Compound & Space group & System & Theory & Result \\
\hline
rhombohedral ordered Ga0.5Al1.5O3 & R-3, rhombohedral & - & r2SCAN with HSE06 band edges & p type limit above valence band 1.07 eV; n type limit below conduction band 1.59 eV \\
monoclinic Ag3MoI2Br6 & C2/m, monoclinic & - & r2SCAN+U+rVV10 & net moment 0.1 μB per atom \\
orthorhombic SrCuO2 & - & at p = 7.5 GPa & PET-MAD-S 1.6 (machine-learned potential) & lowest optical phonon at the zone centre (negative if imaginary) 68.53 cm⁻¹ \\
tetragonal Th2TlH4 & I4/mcm, tetragonal & - & r²SCAN & states at the Fermi level per eV per atom of its element (Th 6d) 0.26; states at the Fermi level per eV per atom of its element (Th 5f) 0.21; states at the Fermi level per eV per atom of its element (Tl 6s) 0.019; states at the Fermi level per eV per atom of its element (Tl 6p) 0.23; states at the Fermi level per eV per atom of its element (H 1s) 0.011 \\